Simulation summary

With r2SCAN+U, we obtain for Sr3Ti2TcO9 (space group C2/m) a gain of a spin spiral over the lowest collinear order of 5.2 meV per magnetic atom, a twist of the spin spiral of 188 ° per nm, a period of the spin spiral of 19 Å and an angle from collinear of the spiral's nearest spins that turn of 76 °.